Calculated properties

compound; symmetry; functional; permittivity at 633 nm (ε1); permittivity at 633 nm (ε2)
CsPdSe; C2/m; r2SCAN+rVV10; 4.3; 1.0
Sr3Hg2; P4/mbm; r²SCAN; -10; 8.4
SrMg2Au4Al; R-3m; r²SCAN; -7.2; 23
Ni2RuIr2; Immm; r²SCAN; -28; 39
YTiGe3; P63/mmc; r²SCAN; 8.3; 20
Co7Zn; Fm-3m; r²SCAN; -11; 17
Zr2RhCu; Amm2; r²SCAN; -1.2; 18
Y6GaS4; Cmcm; r²SCAN; -5.3; 12
Sc4Cd3Al; P4/mmm; r²SCAN; -2.6; 17
Ca3Zn3Al; C2/m; r²SCAN; -10; 12
Zr2TiAuN; P4/mmm; r²SCAN; 2.5; 21
InTa3S6; P63/mcm; r²SCAN; 8.6; 1.1